First-principles data

compound & symmetry & case & theory & result \\
\hline
pyrite PdN2 & Pa-3 & (110) surface, 3.4 Å film & r2SCAN & valence band maximum below the vacuum level 4.64 eV \\
rhombohedral Sc6AtO12 & No. 148 & - & r2SCAN shifted to the HSE06 gap & long-wavelength limit of the optical refractive index n_∞ 2.17; high-frequency dielectric constant ε_∞ 4.70; RI at 589 nm 2.33; Δn (long-wavelength limit) 0.064 \\
cubic BN & - & C_N-Be_B pair & r2SCAN & association energy (Be_B⁻ + C_N⁺ -> (Be_B–C_N)⁰, positive if bound) 1.31 eV; association energy (Be_B⁻ + C_N⁰ -> (Be_B–C_N)⁻, positive if bound) 0.29 eV; association energy (Be_B⁻ + C_N⁻ -> (Be_B–C_N)²⁻, positive if bound) -1.85 eV \\
B3 MgTe & - & n-type carriers & PBEsol on HSE06 bands + spin-orbit coupling & multivalley density of states effective mass (300 K) 0.18 m₀; effective density of states N_eff at room temperature 0.20 ×10¹⁹ per cm³; modeled Seebeck coefficient at a carrier concentration of 1 × 10¹⁸ cm⁻³ and 300 K -240 uV/K; PF_max (model, 300 K) 4.4 μW/(cm K²); high-frequency dielectric constant ε_∞ 4.90; static dielectric constant ε_0 7.3 \\
Cs2KMoF6 & Fm-3m & - & r2SCAN+U & net magnetic moment μ 0.30 μ_B/atom \\
monoclinic K2TiH2F8 & No. 14 & - & r2SCAN & calculated bandgap 5.35 eV \\
K2CoV2O7 & P-421m & - & r2SCAN+U & cell volume per atom 16.6 Å³ per atom \\
hexagonal La3AuGeS7 & No. 173 & - & r2SCAN & elastic stiffness C11 112 GPa; elastic stiffness C12 39.2 GPa; elastic stiffness C13 46.0 GPa; elastic stiffness C33 108 GPa; elastic stiffness C44 33.1 GPa \\